[r2SCAN] TlOF (Pnma): unit cell volume (Z = 4) = 149.5 Å³
[HSE12s+SOC] CaYZn2 (Fm-3m, no. 225): volume of the unit cell (16 atoms) = 387.1 Å³
[PBEsol] Hg5SeTe4 (I-4m2, no. 119): conventional cell volume = 668.9 Å³, number of formula units Z = 2
[PET-OMAD-S (machine-learned potential)] InAs (Pa-3, no. 205): volume of the conventional unit cell (Z = 8) = 410.2 Å³
[r2SCAN] TiRuIrAl (P4mm): unit-cell volume (Z = 1) = 56.17 Å³, volume per atom = 14.04 Å³
[r2SCAN+rVV10] VS2Br2 (P-1, no. 2): volume of the conventional unit cell = 233.1 Å³, number of atoms in the cell = 10, volume per atom = 23.31 Å³
[PBEsol] V4Mo3 (R-3m, no. 166): cell volume (hexagonal axes, Z = 3) = 291.2 Å³, volume per atom = 13.87 Å³
[PBE] Ce2CoNi3 (R-3m, no. 166): unit cell volume (hexagonal axes) = 275.8 Å³, number of atoms in the cell = 18
[B3LYP] CdCl2-type NiCl2 (remark: it relaxed far from the starting structure): unit cell volume (hexagonal axes) = 280.0 Å³, number of formula units Z = 3
[r2SCAN] Mg2RhIn3 (Pmma, no. 51): volume of the conventional unit cell = 252.5 Å³, number of formula units Z = 2
[PET-MAD-S 1.6 (machine-learned potential)] Al3P2N (Imm2, no. 44): unit cell volume (Z = 2) = 198.4 Å³
[vdW-DF] Zr3RuCd2 (P4/mmm, no. 123): cell volume (Z = 1) = 126.6 Å³, volume per atom = 21.10 Å³
[PBEsol] CsPS3 (Immm, no. 71): conventional cell volume (Z = 4) = 597.0 Å³
[r2SCAN] AgTcO(PO4) (Pna2_1, no. 33): volume of the unit cell = 401.0 Å³, number of atoms in the cell = 32
[PET-OMat-S (machine-learned potential)] Fe3Co (P2/m, no. 10): unit-cell volume = 46.02 Å³, number of formula units Z = 1
[r2SCAN+rVV10] Rb3As (P6_3/mmc, no. 194): unit cell volume (Z = 2) = 333.8 Å³